DFT results

Formula & Space group & Method & Unconventional spin Hall conductivity (r²SCAN, spin polarisation along the spin flow) [ħ/e S/cm] & Spin Hall conductivity σ_SH from the r2SCAN meta-GGA [ħ/e S/cm] \\
\hline
hafnium tin boride (Hf₅Sn₃B) & P6₃/mcm & r2SCAN, intrinsic part, bands filled at 300 K & 285 & -412 \\
intermetallic ThCd₃ & P6₃/mmc & r2SCAN, intrinsic part, bands filled at 300 K & 253 & -511 \\